We ran PBEsol on CeNF [R-3m, no. 166] (+5.4% shear deformation between [1-100] and [0001]) (remark: doubtful) and found that its effective mass of electrons is 6.48 m0.
We ran r²SCAN on AgSrTeF [P4/nmm, no. 129] and found that its effective mass of electrons is 0.28 m0.
We ran MS-PBEl on Ga2AlN2P [Imm2, no. 44] and found that its effective mass of electrons is 0.16 m0.
When BePbGeO4 [Cm, no. 8] is calculated with r²SCAN, the effective mass of electrons is 1.40 m0.
When USc2Rb3Te6 [C2/m, no. 12] is calculated with r2SCAN+rVV10, the effective mass of electrons is 0.61 m0.
We ran r2SCAN+rVV10 on cadmium metatantalate [Imm2, no. 44] (remark: doubtful) and found that its effective mass of electrons is 0.78 m0.
When Cs4HTeBr [I4mm, no. 107] is calculated with r2SCAN+rVV10, the effective mass of electrons is 0.44 m0.
When TaCs3Se4 [I-42m, no. 121] is calculated with HSE06, the effective mass of electrons is 0.86 m0.
We ran r²SCAN on WAl6O12 [R-3, no. 148] (remark: doubtful) and found that its effective mass of electrons is 6.51 m0.
When W3MgK4O12 [P-1, no. 2] is calculated with r²SCAN, the effective mass of electrons is 1.30 m0.
When ScCaF5 [Immm, no. 71] is calculated with r²SCAN, the effective mass of electrons is 3.70 m0.
When YPmCl3 [C2/m, no. 12] is calculated with r2SCAN+rVV10, the effective mass of electrons is 1.70 m0.
When Ac2CeNa3S6 [C2/m, no. 12] is calculated with r2SCAN+rVV10, the effective mass of electrons is 7.10 m0.
When a two-dimensional structure of tritin tetroxide [P21/c, no. 14] (2 layers thick) is calculated with rev-vdW-DF2, the effective mass of electrons is 0.51 m0.
When C4H3P3 [Pc, no. 7] is calculated with r2SCAN+D4, the effective mass of electrons is 0.90 m0.
We ran r²SCAN on Li3GaRh2O6 [C2/m] and found that its effective mass of electrons is 2.90 m0.
We ran mBEEF on Sc5Ga3N8 [Cmm2] (remark: doubtful) and found that its effective mass of electrons is 0.50 m0.
We ran r2SCAN+U on U3MgBa4O12 [C2/m, no. 12] and found that its effective mass of electrons is 3.80 m0.
We ran r²SCAN on CuNbO3 [R-3] and found that its effective mass of electrons is 2.50 m0.
We ran r²SCAN on LaLi3P2 [P-3m1, no. 164] and found that its effective mass of electrons is 0.38 m0.
We ran r2SCAN+rVV10 on Cu2RbBrCl2 [P21/m, no. 11] and found that its effective mass of electrons is 0.47 m0.
When TlGeBrF6 [P1] is calculated with r²SCAN, the effective mass of electrons is 0.51 m0.
We ran r2SCAN+rVV10 on Al2MgSe4 [P-42m, no. 111] and found that its effective mass of electrons is 0.28 m0.
When Y2CaSe4 [Pnma, no. 62] is calculated with r2SCAN+rVV10, the effective mass of electrons is 0.47 m0.